DFT results

GdCu2Zn in P63/mmc was studied in r2SCAN meta-GGA, where its mean energy of a set of vacancies equals 1.08 eV.

Cu4Al in P213, No. 198 was studied in r2SCAN meta-GGA, where its mean energy of a set of vacancies equals 0.79 eV.

LaNi2Si2 in I4/mmm, No. 139 was studied in r2SCAN meta-GGA, where its mean energy of a set of vacancies equals 1.70 eV.

Within r2SCAN meta-GGA, CaZrMn4Si4 in P4/mmm, No. 123 is found to have a mean energy of a set of vacancies of 2.21 eV.